Simulation summary

CsMoSO6 (space group P312) / DFT-r2SCAN / largest spin moment on one atom: 0.793 μB
Ba2SrIrO6 (space group C2/m) / MS0 / largest spin moment on one atom: 1.599 μB
VSnS3Te (space group P3m1) / HSE06+D3(BJ) / largest spin moment on one atom: 1.386 μB
holmium oxide fluoride (space group R-3m) / MS1 / largest spin moment on one atom: 3.914 μB
DyWB4 (space group Pbam) / DFT-HSE06 / largest spin moment on one atom: 5.009 μB
LaNi2S4 (space group I4_1/a), spins antiparallel between neighbouring (001) planes / DFT-HSE06 / largest spin moment on one atom: 1.087 μB
Mn5HgS2Te4 (space group P3m1) / DFT-r2SCAN (remark: not the ground state) / largest spin moment on one atom: 4.609 μB
KNbP2O8 (space group C2/c), Ge substitutional on P, 1/8 substitution / DFT (LDA) (remark: doubtful: differences from other cells or methods may come from unequal k-meshes, smearings or other settings) / largest spin moment on one atom: 0.395 μB